Calculated properties

Crystal; Space group; Functional; Remark; Largest atomic magnetic moment [μ_B]; Magnetization [T]; Modulus of the electron spin polarization P(E_F) [%]; Ferromagnetic stabilization energy relative to the lowest competing magnetic order [meV per magnetic atom]
Ni4Cu; R-3m; DFT (PBEsol); the magnetic order is undecided; 0.67; 0.49; 75; 3
Ni2FeS3; No. 59; DFT (r2SCAN); -; 2.86; 0.00; 0.00; -72